{"compound": "CsRb3Ag2Bi2", "space_group": "Pm", "method": "r2SCAN+rVV10", "formation energy [eV per atom]": -0.4}